First-principles data

Task: estimate the r2SCAN+rVV10 result for Cu3GeO4 [Pmn2_1].
Answer: cell volume (Z = 2) 181.1 Å³

Task: estimate the TM result for In4AsSb3 [P-4m2].
Answer: conventional cell volume (8 atoms) 262.4 Å³ and volume per atom 32.80 Å³